We ran r2SCAN meta-GGA on cubic dizirconium carbide and found that its dω/dP of the highest-frequency phonon is 4.9 cm-1/GPa, its Grüneisen constant of the highest-frequency vibration is 1.08, its minimum of −∂ln ω$_i$/∂ln V over modes with ω$_i$ ≥ 50 cm-1 is 0.6 and its incompressibility is 133 GPa.